formula; space group; case; functional; result; experimental value
Sr9Cu2Zn4O14; C2/m; at a temperature of 600 K; DFT (r2SCAN); "lattice heat conductivity 1.9 W m⁻¹ K⁻¹; isotopically pure lattice thermal conductivity 1.9 W m⁻¹ K⁻¹; lattice thermal conductivity at a grain size of 100 nm 1.6 W m⁻¹ K⁻¹; lattice thermal diffusivity 0.72 mm²/s; isochoric volumetric heat capacity 2.58 MJ/(m³ K); heat-capacity-weighted relative anharmonic linewidth (% of phonon frequency) 6.3"; -
CoNi; P4/nmm; -; DFT-PBEsol; net spin moment 1.13 μ_B/atom; Co0.5Ni0.5 (alloy, fcc, Fm-3m): saturation moment per atom 1.173 μB (298 K)